Simulation summary

Y4C2BiS (P-6m2) by r2SCAN => plasma frequency 2.98 eV, rms Fermi velocity 7.07 ×10⁵ m/s, resistivity times mean free path 46.6 ×10⁻¹⁶ Ω m², lowest plasma frequency 0.50 eV, highest plasma frequency 3.63 eV, resistivity times mean free path along best axis 31.9 ×10⁻¹⁶ Ω m²
tetragonal Ba4Zr3O10 (I4/mmm, #139), vacant Zr site, Wyckoff position 4e (0, 0, 0.14), at the chemical potential limit most favorable to the defect by r2SCAN with HSE06 band edges (remark: further charges may be stable) => formation energy with Fermi level at valence band top (charge 0) 5.59 eV, formation energy with Fermi level at valence band top (charge -1) 7.09 eV, formation energy with Fermi level at valence band top (charge -2) 8.39 eV, formation energy with Fermi level at valence band top (charge -3) 9.89 eV, formation energy with Fermi level at valence band top (charge -4) 11.77 eV
tetragonal BaSr2Ti2O7 (I4/mmm, #139) by r2SCAN => hole mass (in the ab plane) 2.3 m_e, hole mass (along c) 2.0 m_e
rutile tin(IV) oxide (P42/mnm, #136), pair made of Sn-site Zn and Sn-site Zn by PBE0 (remark: the host may rearrange around Zn_Sn–Zn_Sn(-1); the host may rearrange around Zn_Sn–Zn_Sn(-2)) => transition level above valence band (-1/-2) 2.05 eV
rhombohedral Ba2PtAl2 (R-3m, #166), (11-20) surface plane, 4.3 Å thin film by r2SCAN => work function 2.38 eV
orthorhombic Ba2Cu5Al5 (Amm2, #38) by r2SCAN => bulk modulus 70 GPa
Tb2Ni3B6 (Cmmm) by r2SCAN => density 8.01 g/cm³, energy above competing phases 14 meV/atom, states at Fermi level 0.31 per eV per atom
AuCd-type MoPt, (100) surface plane by r2SCAN => surface energy 2.50 J/m²
rhombohedral ordered Mg0.2Cd0.2Zn0.6Te (R3m, #160), (11-20) surface plane, 6.6 Å thin film by HSE06 => surface ionization energy 5.83 eV
BaCuScS3 (Cmcm) by r2SCAN => quadrupole coupling size (Cu) 4.38 MHz, highest NQR line (Cu) 2.24 MHz, field gradient Vzz (Sc) 0.92 ×10²¹ V/m², field gradient's asymmetry (Sc) 0.28, quadrupole coupling size (Sc) 4.90 MHz, highest NQR line (Sc) 1.04 MHz
monoclinic MgCdHgSnO4 (Cm, #8) by LDA (remark: doubtful: it includes the strain energy of another functional's geometry) => energy of formation -1.52 eV per atom
tetragonal PtSn5 (I4/mcm, #140) by r2SCAN => permittivity at 633 nm (ε1) -16, permittivity at 633 nm (ε2) 34
rhombohedral Ac6IrO12 (R-3, #148) by Meep, on r2SCAN with the gap of HSE06 => wire-grid extinction ratio at 193 nm 21.4 dB, wire-grid transmittance at 193 nm 34 %
tetragonal Ta5VRe4 (P4/mmm, #123) by r2SCAN => energy of formation -0.42 eV per atom
triclinic BaO6H4 (P1, #1) by r2SCAN => energy above hull 218 meV/atom, cohesive energy 3.55 eV/atom, density 3.38 g/cm³ [lab value: BaO6H4 (α): density = 3.57 g/cm³]
Ca2PdO3 (Immm) by r2SCAN shifted to the HSE06 gap => refractive index at long wavelengths 2.17, electronic permittivity 4.71, refractive index at 589 nm 2.26, birefringence at long wavelengths 0.176, birefringence at 589 nm 0.199, onset of direct absorption at 1 per μm 3.42 eV